When N substituting for P ($\mathrm{N_{P}}$) in In$_{2}$CaP$_{2}$ [P6$_{3}$/mmc] is calculated with hybrid DFT (HSE06), the (0/−) thermodynamic transition level above the valence band edge is 1.07 eV and the (0/−) thermodynamic transition level below the conduction band edge is 0.05 eV.

When As on Ge's site in BaGeF6 [R-3m] is calculated with hybrid DFT (HSE06), the (+/−) thermodynamic transition level above the valence band edge is 5.31 eV and the (+/−) thermodynamic transition level below the conduction band edge is 3.26 eV.

We ran hybrid DFT (HSE06) on the Al–Be complex ($\mathrm{Al_{Ga}}$–$\mathrm{Be_{i}}$) in wurtzite gallium nitride (remark: at or just beyond a band edge in HSE06) and found that its (2+/+) thermodynamic transition level above the valence band edge is 3.26 eV and its (2+/+) thermodynamic transition level below the conduction band edge is -0.06 eV.

We ran hybrid DFT (HSE06) on P substituting for O ($\mathrm{P_{O}}$) in dysprosium oxide [Ia$\bar{3}$] (remark: further charges may be stable; 4f levels left out) and found that its (3+/+) thermodynamic transition level above the valence band edge is 2.42 eV, its (3+/+) thermodynamic transition level below the conduction band edge is 3.06 eV, its (+/−) thermodynamic transition level above the valence band edge is 3.46 eV and its (+/−) thermodynamic transition level below the conduction band edge is 2.03 eV.

We ran DD-RSH-CAM on interstitial Cl ($\mathrm{Cl_{i}}$) in c-silicon and found that its (+/0) thermodynamic transition level above the valence band edge is 1.06 eV and its (+/0) thermodynamic transition level below the conduction band edge is 0.03 eV.

We ran r2SCAN+rVV10 with HSE06 band edges on O on As's site in Ba2MgAs2 [Cmc21] (site 4a at 0 0.17 0.71) and found that its (+/0) thermodynamic transition level above the valence band edge is 1.26 eV and its (+/0) thermodynamic transition level below the conduction band edge is 0.20 eV.

We ran r2SCAN+rVV10 with HSE06 band edges on an As self-interstitial ($\mathrm{As_{i}}$) in ordered GaSb$_{0.75}$As$_{0.25}$ [I$\bar{4}$2m] and found that its (+/−) thermodynamic transition level above the valence band edge is 0.47 eV and its (+/−) thermodynamic transition level below the conduction band edge is 0.40 eV.

When C on O's site in ilmenite-type CuVO3 [R-3] is calculated with r2SCAN with HSE06 band edges, the (−/2−) thermodynamic transition level above the valence band edge is 0.99 eV and the (−/2−) thermodynamic transition level below the conduction band edge is 0.47 eV.

When V on Zn's site in ZnInPS [R3m] is calculated with r2SCAN with HSE06 band edges, the (+/0) thermodynamic transition level above the valence band edge is 0.76 eV and the (+/0) thermodynamic transition level below the conduction band edge is 0.94 eV.

We ran r2SCAN with HSE06 band edges on interstitial H ($\mathrm{H_{i}}$) in rutile magnesium fluoride [P4$_{2}$/mnm] (remark: further charges may be stable) and found that its (+/−) thermodynamic transition level above the valence band edge is 6.67 eV and its (+/−) thermodynamic transition level below the conduction band edge is 2.81 eV.

When interstitial H ($\mathrm{H_{i}}$) in TmRbP$_{4}$O$_{12}$ [P2$_{1}$/c] is calculated with DD-RSH-CAM (remark: 4f levels left out), the (+/−) thermodynamic transition level above the valence band edge is 6.40 eV and the (+/−) thermodynamic transition level below the conduction band edge is 3.89 eV.

We ran r2SCAN+rVV10 with HSE06 band edges on P substituting for Se ($\mathrm{P_{Se}}$) in AlSiSe$_{3}$ [P$\bar{3}$1m] and found that its (+/0) thermodynamic transition level above the valence band edge is 0.39 eV, its (+/0) thermodynamic transition level below the conduction band edge is 2.12 eV, its (0/−) thermodynamic transition level above the valence band edge is 0.97 eV and its (0/−) thermodynamic transition level below the conduction band edge is 1.54 eV.

We ran hybrid DFT (HSE06) on Sr on Hf's site next to a vacancy of O in monoclinic HfO2 [P21/c] (remark: at or just beyond a band edge in HSE06) and found that its (2−/3−) thermodynamic transition level above the valence band edge is 5.70 eV and its (2−/3−) thermodynamic transition level below the conduction band edge is -0.01 eV.

When N substituting for Sb ($\mathrm{N_{Sb}}$) in half-Heusler RuTaSb is calculated with hybrid DFT (HSE06), the (4+/+) thermodynamic transition level above the valence band edge is 0.15 eV, the (4+/+) thermodynamic transition level below the conduction band edge is 1.14 eV, the (−/2−) thermodynamic transition level above the valence band edge is 0.83 eV, the (−/2−) thermodynamic transition level below the conduction band edge is 0.46 eV, the (2−/3−) thermodynamic transition level above the valence band edge is 1.00 eV and the (2−/3−) thermodynamic transition level below the conduction band edge is 0.29 eV.

We ran hybrid DFT (HSE06) on Fe on Mg's site in Sr2MgBiSb [Cmc21] and found that its (0/−) thermodynamic transition level above the valence band edge is 1.09 eV and its (0/−) thermodynamic transition level below the conduction band edge is 0.09 eV.

When Li substituting for Be ($\mathrm{Li_{Be}}$) in zincblende beryllium sulfide [F$\bar{4}$3m] is calculated with r2SCAN with HSE06 band edges (remark: further charges may be stable), the (0/−) thermodynamic transition level above the valence band edge is 0.94 eV and the (0/−) thermodynamic transition level below the conduction band edge is 3.15 eV.

We ran r2SCAN+rVV10 with HSE06 band edges on Se on Mo's site in MoSeS [P-3m1] (remark: further charges may be stable) and found that its (0/−) thermodynamic transition level above the valence band edge is 0.65 eV, its (0/−) thermodynamic transition level below the conduction band edge is 0.62 eV, its (−/2−) thermodynamic transition level above the valence band edge is 1.19 eV and its (−/2−) thermodynamic transition level below the conduction band edge is 0.07 eV.

We ran r2SCAN with HSE06 band edges on Sr on Ag's site in Ag2Mo2O7 [P-1] (site 2i at 0.23 0.73 0.54) (remark: further charges may be stable) and found that its (+/0) thermodynamic transition level above the valence band edge is 2.52 eV and its (+/0) thermodynamic transition level below the conduction band edge is 0.56 eV.

We ran hybrid DFT (HSE06) on Si substituting for As ($\mathrm{Si_{As}}$) in AuGeAs [C2] and found that its (0/−) thermodynamic transition level above the valence band edge is 0.00 eV and its (0/−) thermodynamic transition level below the conduction band edge is 0.45 eV.

When a vanadium self-interstitial in beta-silver metavanadate [Cm] is calculated with hybrid DFT (HSE06), the (+/0) thermodynamic transition level above the valence band edge is 1.90 eV and the (+/0) thermodynamic transition level below the conduction band edge is 0.95 eV.

We ran hybrid DFT (HSE06) on a vacancy on the Br sublattice ($\mathrm{V_{Br}}$) in lead bromide iodide [Pnma] (remark: further charges may be stable) and found that its (+/−) thermodynamic transition level above the valence band edge is 2.44 eV and its (+/−) thermodynamic transition level below the conduction band edge is 0.82 eV.

We ran r2SCAN+rVV10 with HSE06 band edges on Zr substituting for Tb ($\mathrm{Zr_{Tb}}$) in ScTbRb$_{2}$Te$_{4}$ [P2/m] (remark: 4f levels left out) and found that its (+/0) thermodynamic transition level above the valence band edge is 1.17 eV, its (+/0) thermodynamic transition level below the conduction band edge is 0.55 eV, its (0/−) thermodynamic transition level above the valence band edge is 1.64 eV and its (0/−) thermodynamic transition level below the conduction band edge is 0.08 eV.

When the Ca–Cl complex ($\mathrm{Ca_{Al}}$–$\mathrm{Cl_{O}}$) in α-alumina is calculated with PBE0, the (2+/+) thermodynamic transition level above the valence band edge is 0.69 eV and the (+/0) thermodynamic transition level above the valence band edge is 1.22 eV.

We ran DD-RSH-CAM on S substituting for N ($\mathrm{S_{N}}$) in MgB$_{9}$N [R$\bar{3}$m] (remark: further charges may be stable) and found that its (+/0) thermodynamic transition level above the valence band edge is 2.56 eV and its (+/0) thermodynamic transition level below the conduction band edge is 0.03 eV.

When an Ag antisite on the Ta site ($\mathrm{Ag_{Ta}}$) in TaAgS$_{3}$ [Cmcm] is calculated with hybrid DFT (HSE06) (remark: further charges may be stable), the (0/−) thermodynamic transition level above the valence band edge is 0.02 eV, the (0/−) thermodynamic transition level below the conduction band edge is 0.36 eV, the (−/2−) thermodynamic transition level above the valence band edge is 0.09 eV and the (−/2−) thermodynamic transition level below the conduction band edge is 0.30 eV.

We ran r2SCAN+rVV10 with HSE06 band edges on Mg substituting for Er ($\mathrm{Mg_{Er}}$) in elpasolite ErNaCs$_{2}$Cl$_{6}$ (remark: further charges may be stable; 4f levels left out) and found that its (0/−) thermodynamic transition level above the valence band edge is 2.03 eV and its (0/−) thermodynamic transition level below the conduction band edge is 4.68 eV.

When P on O's site in rutile SnO2 [P42/mnm] is calculated with r2SCAN with HSE06 band edges (remark: further charges may be stable), the (+/0) thermodynamic transition level above the valence band edge is 2.69 eV and the (+/0) thermodynamic transition level below the conduction band edge is 0.15 eV.

When an O self-interstitial ($\mathrm{O_{i}}$) in calcium metagermanate [I4$_{1}$/a] is calculated with r2SCAN with HSE06 band edges, the (2+/+) thermodynamic transition level above the valence band edge is 0.08 eV, the (2+/+) thermodynamic transition level below the conduction band edge is 4.50 eV, the (+/0) thermodynamic transition level above the valence band edge is 1.29 eV, the (+/0) thermodynamic transition level below the conduction band edge is 3.29 eV, the (0/2−) thermodynamic transition level above the valence band edge is 3.07 eV and the (0/2−) thermodynamic transition level below the conduction band edge is 1.50 eV.

We ran r2SCAN with HSE06 band edges on Cl on O's site in Ca2GeO4 [Pnma] (site 8d at 0.16 0.54 0.28) and found that its (+/−) thermodynamic transition level above the valence band edge is 3.97 eV and its (+/−) thermodynamic transition level below the conduction band edge is 1.49 eV.

When Nb substituting for Hf ($\mathrm{Nb_{Hf}}$) in hafnium tungstate [P2$_{1}$3] is calculated with hybrid DFT (HSE06), the (+/0) thermodynamic transition level above the valence band edge is 3.60 eV, the (+/0) thermodynamic transition level below the conduction band edge is 1.84 eV, the (0/−) thermodynamic transition level above the valence band edge is 4.54 eV, the (0/−) thermodynamic transition level below the conduction band edge is 0.90 eV, the (−/2−) thermodynamic transition level above the valence band edge is 5.39 eV and the (−/2−) thermodynamic transition level below the conduction band edge is 0.05 eV.

We ran hybrid DFT (HSE06) on Cl on Te's site next to Cl on Te's site in ZnTe [F-43m] (remark: the host may rearrange around Cl_Te–Cl_Te(0)) and found that its (2+/0) thermodynamic transition level above the valence band edge is 1.27 eV and its (2+/0) thermodynamic transition level below the conduction band edge is 0.97 eV.

We ran hybrid DFT (HSE06) on Zr substituting for Y ($\mathrm{Zr_{Y}}$) in β-yttrium fluoride and found that its (+/0) thermodynamic transition level above the valence band edge is 7.10 eV, its (+/0) thermodynamic transition level below the conduction band edge is 3.16 eV, its (2−/3−) thermodynamic transition level above the valence band edge is 9.90 eV and its (2−/3−) thermodynamic transition level below the conduction band edge is 0.35 eV.